Simulation summary

When the Pnma YScO3 (001)/Fddd Ag2SO4 (011) interface is calculated with r2SCAN+rVV10, the work of separation is 1.43 J m-2, the closest atomic contact across the interface is 2.21 Å and the interface dipole is 0.451 eV.

When the P-3m1 PtSe2 (0001)/R3m MoS2 (0001) interface is calculated with r2SCAN+rVV10 (remark: this method failed a lab check: work of separation), the work of separation is 0.30 J m-2.

We ran r2SCAN+rVV10 on Pm-3m CoGa(110) on Pca21 HfO2(110) (remark: this method failed a lab check: work of separation) and found that its work of separation is 1.81 J m-2.

We ran r2SCAN+rVV10 on P6/mmm LaCu2(10-11) on I4/mmm MoSi2(101) and found that its work of separation is 2.84 J m-2, its closest atomic contact across the interface is 2.21 Å and its CPD is -1.96 eV.

When the Pm-3m Ti3AlC (100)/R-3m Pt2Te3 (0001) interface is calculated with r2SCAN+rVV10, the work of separation is 1.48 J m-2, the closest atomic contact across the interface is 2.72 Å and the CPD is -0.25 eV.

When the Pnma SnS (100)/P-4m2 Ga2AsP (100) [zincblende (110)] interface is calculated with r2SCAN+rVV10, the work of separation is 0.41 J m-2, the closest atomic contact across the interface is 2.31 Å and the interface dipole is -0.77 eV.

We ran r2SCAN+rVV10 on the P42/mnm ZnF2 (101)/P42/mnm TiO2 (100) interface and found that its work of separation is 1.82 J m-2, its closest atomic contact across the interface is 1.97 Å and its interface dipole is -0.499 eV.

We ran r2SCAN+rVV10 on the P63/mmc Zr (10-10)/F-43m CdTe (110) interface (remark: this method failed a lab check: work of separation) and found that its work of separation is 1.94 J m-2.

When the I4/mmm Y2BiO2 (103)/Fm-3m Au (111) interface is calculated with r2SCAN+rVV10, the work of separation is 1.33 J m-2, the closest atomic contact across the interface is 2.61 Å and the CPD is -1.66 eV.

When the P63/mmc Nb2GaC (10-10)/F-43m ScPdSb (110) interface is calculated with r2SCAN+rVV10 (remark: this method failed a lab check: work of separation), the work of separation is 1.66 J m-2.

When the Immm RbO (011)/P42/mnm ZnF2 (100) interface is calculated with r2SCAN+rVV10, the work of separation is 0.36 J m-2, the closest atomic contact across the interface is 2.77 Å and the interface dipole is -2.71 eV.

When the P42/mnm MgSb2O6 (101)/R-3c Al2O3 (01-12) interface is calculated with r2SCAN+rVV10, the work of separation is 1.53 J m-2, the closest atomic contact across the interface is 1.81 Å and the interface dipole is 0.713 eV.

We ran r2SCAN+rVV10 on F-43m GaSb(110) on Fm-3m PbS(110), fit 3 and found that its work of separation is 0.940 J m-2, its closest atomic contact across the interface is 2.36 Å and its interface dipole is 0.615 eV.

We ran r2SCAN+rVV10 on the Fd-3m NdMg2 (111)/Fm-3m DyH2 (111) interface and found that its work of separation is 1.60 J m-2, its closest atomic contact across the interface is 2.16 Å and its CPD is 0.381 eV.

We ran r2SCAN+rVV10 on the Fd-3m Si (100)/Fddd RuAl2 (001) interface and found that its work of separation is 2.78 J m-2, its closest atomic contact across the interface is 2.27 Å and its interface dipole is 0.0538 eV.

We ran r2SCAN+rVV10 on an Ir (001)/NiSi2 (110) (fluorite type) stack (remark: this method failed its lab check) and found that its work of separation is 4.82 J m-2, its min(W_sep, 2γ_metal) is 4.82 J m-2 and its Young–Dupré contact angle is 69 deg.

We ran r2SCAN+rVV10 on the Fm-3m Pt (111)/P63/mmc AlTi4N3 (0001) interface and found that its work of separation is 6.49 J m-2, its closest atomic contact across the interface is 2.40 Å and its CPD is 0.871 eV.

We ran r2SCAN+rVV10 on C2/m CuAl(10-1) on R-3c AlF3(0001) (remark: this method failed a lab check: work of separation) and found that its work of separation is 0.946 J m-2.

We ran r2SCAN+rVV10 on the P-6m2 NbN (10-10)/Fm-3m Ni (111) interface and found that its work of separation is 3.28 J m-2, its closest atomic contact across the interface is 1.87 Å and its CPD is 0.53 eV.

We ran r2SCAN+rVV10 on the Pnma CoB (001)/P63/mmc Mo2GaC (0001) interface and found that its work of separation is 6.24 J m-2, its closest atomic contact across the interface is 2.36 Å and its CPD is 0.43 eV.

We ran r2SCAN+rVV10 on the Cmcm ScGe2 (010)/P-3m1 CaMg2N2 (10-11) interface, fit 3 (remark: this method failed a lab check: work of separation) and found that its work of separation is 1.22 J m-2.

When the P63/mmc YSF (10-10)/P4mm BaTiO3 (100) interface, fit 2 is calculated with r2SCAN+rVV10, the work of separation is 0.593 J m-2, the closest atomic contact across the interface is 2.18 Å and the interface dipole is 0.130 eV.

We ran r2SCAN+rVV10 on Pt(001) on Al2SiO5(001) (andalusite structure) (remark: this method failed a lab check: a work of adhesion's change between two substrates) and found that its work of separation is 1.03 J m-2, its min(W_sep, 2γ_metal) is 1.03 J m-2 and its Young–Dupré contact angle is 126 deg.

We ran r2SCAN+rVV10 on a Mg (0001)/YOF (0001) (rhombohedral oxyfluoride type) stack (remark: this method failed a lab check: a work of adhesion's change between two substrates) and found that its work of separation is 0.30 J m-2, its min(W_sep, 2γ_metal) is 0.30 J m-2 and its Young–Dupré contact angle is 123 deg.

When Pbcn Rh2S3(100) on Pa-3 PtAs2(100) is calculated with r2SCAN+rVV10, the work of separation is 2.35 J m-2, the closest atomic contact across the interface is 2.37 Å and the interface dipole is 0.14 eV.

We ran r2SCAN+rVV10 on the Fm-3m MgO (100)/P-4m2 AlInP2 (100) [zincblende (110)] interface and found that its work of separation is 0.55 J m-2, its closest atomic contact across the interface is 1.87 Å and its interface dipole is -2.54 eV.

We ran r2SCAN+rVV10 on the Fm-3m RbF (100)/P213 ZrOS (100) interface and found that its work of separation is 1.24 J m-2, its closest atomic contact across the interface is 2.08 Å and its interface dipole is -1.99 eV.

When the Fm-3m HgF2 (111)/P63/mmc MoSe2 (0001) interface is calculated with r2SCAN+rVV10, the work of separation is 0.408 J m-2, the closest atomic contact across the interface is 2.85 Å and the interface dipole is 1.30 eV.

When Pm-3m BaNbO3(110) on Fd-3m LuRh2(110) is calculated with r2SCAN+rVV10, the work of separation is 2.03 J m-2, the closest atomic contact across the interface is 2.17 Å and the CPD is -1.31 eV.

We ran r2SCAN+rVV10 on the P42/mnm CoGa3 (111)/F-43m ZnTe (111)B interface, fit 3 (remark: this method failed a lab check: work of separation) and found that its work of separation is 1.13 J m-2.

We ran r2SCAN+rVV10 on a Sb (0001)/Ni2Si (100) (Co2Si type) stack and found that its work of separation is 1.46 J m-2, its min(W_sep, 2γ_metal) is 0.60 J m-2, its Young–Dupré contact angle is 0 deg and its film–substrate separation is 1.92 Å.

When the Fm-3m NaBr (110)/R-3m Ba3Nb2O8 (01-12) interface is calculated with r2SCAN+rVV10, the work of separation is 0.820 J m-2, the closest atomic contact across the interface is 2.22 Å and the interface dipole is 0.604 eV.